Simulation summary

K2Na3SiP3 in Pnma, orthorhombic by r2SCAN+rVV10 → E_above_hull 0.0 meV atom⁻¹, E_coh 2.86 eV atom⁻¹, theoretical density 1.98 g/cm³
Sr-Ca-Ag compound SrCa6Ag2 in C2/m, monoclinic by r2SCAN → E_above_hull 17 meV atom⁻¹, E_coh 2.37 eV atom⁻¹, theoretical density 2.74 g/cm³
K2TeS4 in C2/m by r2SCAN+rVV10 → E_above_hull 12 meV atom⁻¹, E_coh 3.13 eV atom⁻¹, theoretical density 3.00 g/cm³, ΔHf (incl. SOC) -0.746 eV atom⁻¹
CsPb2InBr8 in P-1 by r2SCAN+rVV10 → E_above_hull 27 meV atom⁻¹, E_coh 3.00 eV atom⁻¹, theoretical density 5.23 g/cm³, ΔHf (incl. SOC) -1.163 eV atom⁻¹
K2HgSe2 in C2/m by r2SCAN+rVV10 → E_above_hull 22 meV atom⁻¹, E_coh 2.57 eV atom⁻¹, theoretical density 4.05 g/cm³, ΔHf (incl. SOC) -0.982 eV atom⁻¹
C3H8NO6PZn in P21/c by r2SCAN+rVV10 → E_above_hull 78 meV atom⁻¹, E_coh 4.49 eV atom⁻¹, theoretical density 2.34 g/cm³
rubidium mercury plutonium selenide RbHgPuSe3 in Cmcm, orthorhombic by r2SCAN+rVV10 → E_above_hull 0.0 meV atom⁻¹, E_coh 3.54 eV atom⁻¹, theoretical density 7.06 g/cm³, ΔHf (incl. SOC) -1.305 eV atom⁻¹
TbTmS2Br2 in Pmm2, orthorhombic by r2SCAN+rVV10 (remark: 4f levels left out) → E_above_hull 11 meV atom⁻¹, theoretical density 5.34 g/cm³